{"formula": "MnFe", "sg": "Pmma, orthorhombic", "xc": "r2SCAN", "r²SCAN adhesion energy per unit area on zinc (0001) [J m⁻²]": 2.45, "r2SCAN interface energy with Zn(0001) [J m⁻²]": -0.24, "r2SCAN wetting ratio with Zn(0001)": 3.15}